{"compound": "Cu3Ti-type SnCu3", "method": "LDA", "unit cell volume [Å³]": 107.3, "number of formula units Z": 2}